orthorhombic V$_2$CoIr$_5$ (Pbam) was studied in DFT-r2SCAN, where its average V Bader charge equals 1.38 e, its average Co Bader charge equals 0.18 e and its average Ir Bader charge equals -0.59 e.
monoclinic ZrTi$_3$Rh$_6$ (P2$_1$/m) was studied in DFT-r2SCAN, where its average Zr Bader charge equals 1.67 e, its average Ti Bader charge equals 1.50 e and its average Rh Bader charge equals -1.03 e.
Within DFT-r2SCAN, Cr5Si3B (P63/mcm) is found to have an average Cr Bader charge of 0.58 e, an average Si Bader charge of -0.68 e and an average B Bader charge of -0.88 e.
triclinic C$_8$H$_{12}$N$_2$O$_4$ (P$\bar{1}$) was studied in r2SCAN+rVV10, where its average C Bader charge equals 0.68 e, its average H Bader charge equals 0.18 e, its average O Bader charge equals -1.25 e and its average N Bader charge equals -1.31 e.
Within DFT-r2SCAN, hexagonal Ni$_6$ZnGe (P$\bar{6}$m2) is found to have an average Ni Bader charge of -0.08 e, an average Zn Bader charge of 0.31 e and an average Ge Bader charge of 0.16 e.
CaLaAu2Zn2 (P-3m1) was studied in DFT-r2SCAN, where its average Ca Bader charge equals 1.41 e, its average La Bader charge equals 1.58 e, its average Au Bader charge equals -1.39 e and its average Zn Bader charge equals -0.11 e.
Within DFT-r2SCAN, langbeinite-type K$_2$Mg$_2$Be$_3$F$_{12}$ is found to have an average K Bader charge of 0.92 e, an average Mg Bader charge of 1.80 e, an average Be Bader charge of 1.78 e and an average F Bader charge of -0.90 e.
Within DFT-r2SCAN, monoclinic La$_4$Cu$_2$Au$_5$ (P2/m) is found to have an average La Bader charge of 1.59 e, an average Cu Bader charge of -0.49 e and an average Au Bader charge of -1.07 e.